Computed values

* MgGa2SnN4 (Pc): r2SCAN total spin moment 0.00 μB/formula unit
* NiIr2O5 (Cm): r2SCAN+U (remark: the magnetic order is undecided) total spin moment 0.00 μB/formula unit
* KAuI4 (P2_1/c): optB86b-vdW total spin moment 0.00 μB/formula unit
* NiPdGe (P-62m): r2SCAN total spin moment 0.00 μB/formula unit